Simulation summary

Formula & Symmetry & Functional & Lowest ω$_{opt}$(Γ) (< 0 if imaginary) [cm-1] \\
\hline
RbNiPF$_{6}$ & P3 & HSE06 & 42.73 \\